Simulation summary

formula & space group & system & method & remark & result \\
\hline
Ir2 La8 Ru3 & C2/m & - & Meep, on r2SCAN & - & wire-grid polarizer extinction ratio at 365 nm 30.7 dB; wire-grid transmittance T at λ = 365 nm 66 % \\
9R-BaRuO3 & R-3m & [11-20] axis strained uniaxially by -3.6% & vdW-DF3-opt1 & - & E_strained − E_unstrained 9.022 meV per atom; uniaxial stress (+ tensile, − compressive) -5.914 GPa \\
Ga2 Hf6 Mn1 & P-62m & - & r2SCAN & - & Ga NQCC (absolute value) 36.5 MHz; position of the highest-frequency peak in the gallium NQR spectrum 18.2 MHz \\
Br5 Rb1 Sn2 & I4/mcm & - & r2SCAN+rVV10 & - & electron density-of-states effective mass 1.1 m₀; Nc at 300 K 2.8e+19 cm^-3; energy offset of the second conduction band from the first 0.40 eV; hole effective mass mp* 2.1 m₀; m*_DOS,h 4.5 m₀; effective density of states at the valence band edge at 300 K 2.4e+20 cm^-3 \\
antiperovskite Rb3OBr & - & free holes & HSE06+SOC & - & maximum power factor divided by relaxation time at 300 K 46 ×10¹⁰ W/(m K² s); maximum power factor divided by relaxation time at 600 K 93 ×10¹⁰ W/(m K² s); maximum power factor divided by relaxation time at 900 K 120 ×10¹⁰ W/(m K² s) \\
CuWO4 & P-1 & - & r2SCAN and HSE06 & - & position of the strongest infrared absorption band 643 cm-1; highest infrared intensity among the vibrational modes 1380 km/mol; total IR intensity 5219 km/mol; largest ωLO among the polar modes 1034 cm-1 \\
Pd2 Pt6 Zr1 & Imm2 & - & r2SCAN & - & volume per atom 16 Å3/atom \\
F4 K1 O1 V1 & P21/c & - & r2SCAN & - & n(F 2p) per atom summed over filled states 5.6; occupied F 2p band center relative to the valence band maximum -1.81 eV \\
F6 Ti1 Tl2 & P-3m1 & - & r2SCAN & - & n(F 2p) per atom summed over filled states 5.5; occupied F 2p band center relative to the valence band maximum -2.55 eV \\
Ga6 La2 Ru1 & Fm-3m & - & r2SCAN & - & reflectance at 450 nm 55 %; reflectance at 550 nm 48 %; reflectance at 633 nm 52 %; reflectance at 650 nm 52 % \\
Pnma LaAsTe(101) on F-43m ZnTe(100) & - & - & r2SCAN+rVV10 & - & work of separation W_sep 0.500 J m-2; d_min (film–substrate) 2.66 Å; interfacial dipole shift -0.956 eV \\
InBiS2 & C2/c & - & MACE-MPA-0 (machine-learned potential) & - & volume per atom 26 Å3/atom \\
Sr(BrO3)2 & Cc & - & r2SCAN & without LO-TO splitting & highest optical phonon frequency at Γ 850 cm-1 \\
X2 phase Y2SiO5 & - & (001)-plane biaxial strain: +1% & PBEsol & - & conduction-band effective mass 0.53 m₀ \\
F4 V1 & Pnnm & - & r2SCAN+U+rVV10 & - & energy separation to the next valence band of the same spin 0.00 eV \\
I2 O1 Os1 & Immm & - & HSE06+D3(BJ) & - & formation energy -0.5 eV per atom \\